Compound & Symmetry & Theory & Result \\
\hline
WSr3N4 & C2/c & r2SCAN & nearest neighbours (W–N) 1.86 Å; nearest neighbours (Sr–N) 2.48 Å \\
Rh3ScLa2Ge4 & P-4m2 & r2SCAN & nearest neighbours (Rh–Ge) 2.48 Å; nearest neighbours (Sc–Ge) 2.70 Å; nearest neighbours (La–Ge) 3.26 Å \\
Zn2Ca2Sr5 & Cmce & r2SCAN & nearest neighbours (Zn–Zn) 2.46 Å; nearest neighbours (Sr–Zn) 3.34 Å; nearest neighbours (Sr–Ca) 4.06 Å \\
Fe3SnGe & R-3m & r2SCAN & nearest neighbours (Fe–Fe) 2.50 Å; nearest neighbours (Fe–Ge) 2.55 Å; nearest neighbours (Fe–Sn) 2.72 Å \\